DFT results

RbCdPuBr6 [P-31c]
functional: r2SCAN+rVV10
unit cell volume (18 atoms): 667.1 Å³

BaN4P2 [P-31m, trigonal]
functional: DFT (PBE)
unit cell volume (14 atoms): 188.9 Å³